Computed values

At the r2SCAN meta-GGA level, PrMn2Sb3O12 in P3 (remark: 4f levels left out) shows a calculated direct band gap of 1.58 eV.
According to HSE06 hybrid DFT, SmSCl in Pmmn (remark: 4f levels left out) has a calculated direct band gap of 3.59 eV.